compound  space group  theory  result
Mg5Ga2Bi  I4/mcm, No. 140  r²SCAN  Fermi-level DOS including spin-orbit effects 0.41 per eV per atom
BaSb2O6  P-31m, No. 162  r²SCAN  Ba 5p electron count per atom (filled states) 6.0; barycentre of the filled part of the Ba 5p band referenced to the valence band edge E_v -9.54 eV; Sb 5s electron count per atom (filled states) 0.7; barycentre of the filled part of the Sb 5s band referenced to the valence band edge E_v -7.18 eV; Sb 5p electron count per atom (filled states) 1.1; barycentre of the filled part of the Sb 5p band referenced to the valence band edge E_v -3.76 eV